| Formula | Space group | System | experiment | Theory | Remark | Result |
|---|---|---|---|---|---|---|
| rhombohedral Cr8MnZn3Se16 | No. 160 | - | - | DFT (r2SCAN) | - | mean atoms-in-molecules (AIM) charge on Zn 0.85 e; mean atoms-in-molecules (AIM) charge on Mn 1.15 e; mean atoms-in-molecules (AIM) charge on Cr 1.28 e; mean atoms-in-molecules (AIM) charge on Se -0.87 e |
| LuHAt2 | P63/mmc | - | - | optB86b-vdW | doubtful: it includes the strain energy of another functional's geometry | formation enthalpy -1.09 eV/atom |
| tetragonal Pt8V | No. 139 | - | - | DFT (r2SCAN) | - | volume 15.0 Å3/atom |
| AgAsS2 | C2/c | - | - | DFT (r2SCAN) | - | electron DOS effective mass 0.90 m_e; effective density of states for electrons at T = 300 K 2.1e+19 per cm³; energy separation to the next conduction band 0.13 eV; m_h* 0.51 m_e; density-of-states mass m_d* for holes 1.1 m_e; VB effective density of states at 300 K 3e+19 per cm³ |
| tetragonal InZn4Sr2Ge3 | No. 115 | - | - | DFT (r2SCAN) | - | CIELAB lightness 75; color coordinate a* 2; color parameter b* -6; chroma in the CIE L*a*b* colour space 6 |
| L11 CoPt | - | - | CoPt (P4/mmm): band gap 0 eV (metallic, no gap) | DFT-LDA | - | computed bandgap energy 0.00 eV |
| rhombohedral BiLuC3N6 | No. 146 | -2% biaxial strain in the (0001) plane | - | DFT (PBEsol) | - | electron effective mass 1.13 m_e |
| KInSb4 | Fdd2 | - | - | hybrid DFT (HSE06) | - | computed bandgap energy 0.56 eV |
| monoclinic Sn5Au3Ba2 | No. 15 | - | - | DFT (r2SCAN) | - | main component V_zz of the EFG tensor at Ba 3.29 ×10²¹ V/m²; η of the EFG at Ba 0.36; absolute value of eQV_zz/h at the barium nucleus 18.8 MHz; highest NQR transition frequency for Ba 9.60 MHz |
| orthorhombic AlZnAg3Mg | No. 63 | - | - | DFT (r2SCAN) | - | mean Bader atomic volume of magnesium 5.9 Å^3; mean Bader atomic volume of silver 21.3 Å^3; mean Bader atomic volume of zinc 16.1 Å^3; mean Bader atomic volume of aluminum 13.4 Å^3 |
| orthorhombic Pd6HfSc5 | No. 71 | - | - | DFT (r2SCAN) | - | density of states at the Fermi energy 0.68 per eV per atom |
| rhombohedral Sn2Pb3S3Se2 | No. 160 | - | - | MS0 | - | volume 26.7 Å3/atom |
| trigonal W2SSe3 | No. 156 | - | - | rev-vdW-DF2 | - | Voigt–Reuss–Hill shear modulus 39.52 GPa; Hill Young's modulus E_H 94.87 GPa; elastic constant C11 204.3 GPa; elastic constant C12 41.32 GPa; elastic constant C13 11.29 GPa |
| rhombohedral InNi5Eu | No. 166 | - | - | DFT (r2SCAN) | - | smallest nickel–nickel separation d_min 2.41 Å; nearest-neighbour Ni–In distance 2.64 Å; nearest-neighbour Eu–Ni distance 2.82 Å |
| trigonal CdMgSeS | No. 156 | - | - | r2SCAN+rVV10 | - | lattice thermal conductivity along the a axis at 300 K from the Boltzmann transport equation with r2SCAN 10.08 W/m-K; lattice thermal conductivity along the b axis at 300 K (BTE, r2SCAN) 10.08 W/m-K; lattice thermal conductivity along the c axis at 300 K (BTE, r2SCAN) 6.87 W/m-K; r2SCAN BTE mean free path Λ_50 at 50% thermal conductivity accumulation at 300 K 32.4 nm; average lattice thermal conductivity κ_L at 300 K without isotope scattering (Boltzmann transport equation, r2SCAN) 9.31 W/m-K; four-phonon (4ph) share of scattering among the phonons responsible for heat transport at 300 K from the Peierls–Boltzmann equation in r2SCAN 21.0 % |
| KAgMgS2 | P2/c | - | - | DFT (PBEsol) | - | wavenumber of the lowest-lying optical phonon at the Brillouin zone centre (negative if imaginary) 44.14 cm^-1; ε_∞ (isotropic average) 4.543; zero-frequency electronic refractive index (directional average) 2.131 |